Simulation summary

Compound, Space group, Functional, net magnetic moment μ [Bohr magnetons per atom]
Co2Sn3, P63/mmc, DFT (r2SCAN), 0.00
SrCeBiAuO6, P2/m, DFT (r2SCAN), 0.00